Computed values

| compound | symmetry | method | remark | result |
|---|---|---|---|---|
| SrAgSi$_{2}$ | Cmcm, No. 63 | r2SCAN meta-GGA | - | unit cell volume 339.4 Å³; number of atoms in the cell 16 |
| Sb$_{2}$SeSI$_{2}$ | Pmc2$_{1}$, No. 26 | PBE+D3(BJ) | - | cell volume V 357.5 Å³; number of formula units Z 2 |
| hexagonal Li$_{3}$P | - | HSE06 hybrid DFT | - | volume of the unit cell 115.1 Å³; number of atoms in the cell 8 |
| Cs$_{2}$BiGaGeSe$_{3}$ | P$\bar{1}$, No. 2 | GGA-PBEsol | - | unit cell volume 560.5 Å³; number of atoms in the cell 16 |
| RhAl$_{3}$ | P4/mmm, No. 123 | PET-OMat-S (machine-learned potential) | - | unit cell volume (Z = 1) 61.15 Å³ |
| Au$_{3}$BS$_{3}$ | P$\bar{1}$, No. 2 | r2SCAN+rVV10 | - | cell volume V (Z = 2) 325.4 Å³ |
| BiSF | Pnma, No. 62 | DFT-LDA | - | cell volume 215.0 Å³; number of atoms in the cell 12 |
| Cr$_{2}$OSe | P$\bar{4}$m2, No. 115 | DFT-LDA | not the ground state | volume of the unit cell 58.78 Å³; number of atoms in the cell 4 |
| Hf$_{3}$TiN$_{4}$ | Pmm2, No. 25 | PET-OMAD-S (machine-learned potential) | - | cell volume V 87.11 Å³; number of atoms in the cell 8; volume per atom 10.89 Å³ |
| Sr$_{2}$Mg$_{2}$As$_{2}$S | R$\bar{3}$m, No. 166 | r2SCAN+rVV10 | - | volume of the conventional unit cell (hexagonal axes) 535.3 Å³; number of atoms in the cell 21 |
| TaNbO$_{5}$ | Pmn2$_{1}$, No. 31 | GGA-PBE | - | unit cell volume (Z = 2) 198.5 Å³; volume per atom 14.18 Å³ |
| SnSiO4 | P-6m2 | r2SCAN meta-GGA | - | unit cell volume (12 atoms) 266.5 Å³ |